Formula	Symmetry	Method	Remark	Formation energy from the elements [eV atom⁻¹]
SrAl<sub>2</sub>Sn<sub>2</sub>	P-3m1	r2SCAN meta-GGA	-	-0.32
Pd<sub>7</sub>In<sub>3</sub>	C2/m	r2SCAN meta-GGA	-	-0.54
Rb<sub>3</sub>SI	Pnma	r2SCAN+rVV10	-	-1.40
Sr<sub>2</sub>EuBiO<sub>6</sub>	R-3	r2SCAN meta-GGA	-	-2.45
Ga<sub>3</sub>AlSb<sub>4</sub>	Pm	DFT (PBEsol)	-	-0.11
CoPtNi	P-6m2	RPA@PBEsol	doubtful: it includes the strain energy of another functional's geometry	-0.07
RbTlSiTeSe<sub>2</sub>	C2/m	r2SCAN+rVV10	-	-0.72
Ga<sub>3</sub>AlAsSb<sub>3</sub>	Cm	PBEsol+D3(BJ)	doubtful: it includes the strain energy of another functional's geometry	-0.10
MnNi<sub>6</sub>In	P4/mmm	r2SCAN meta-GGA	-	-0.11
ScCu<sub>4</sub>Ga	F-43m	r2SCAN meta-GGA	-	-0.28
Cs<sub>2</sub>PbTa<sub>6</sub>Cl<sub>18</sub>	R-3	r2SCAN meta-GGA	-	-1.66
AcIrAsO	P4/nmm	r2SCAN meta-GGA	-	-2.01
VW<sub>2</sub>Mo<sub>5</sub>	I4/mmm	HSE06 hybrid DFT	-	-0.07
NaFeAuI<sub>5</sub>	C2/c	r2SCAN+U+rVV10	-	-0.46
BaZnO2	Cmcm	DFT-LDA	-	-2.47
K2NpI6	R-3	r2SCAN+rVV10	-	-1.40